With PET-OMAD-S (machine-learned potential), we obtain for Sc5SbAs4 (space group Immm) a cell volume of 414.8 Å³ and a number of atoms in the cell of 20.